DFT results

r²SCAN run on Na2SnI4 in Cmmm finished: cell volume = 540.5 Å³, number of atoms in the cell = 14